DFT results

tetragonal Ga₂InBP₄ (space group #111)
functional: DFT (PBEsol)
cell volume V (8 atoms): 150.5 Å³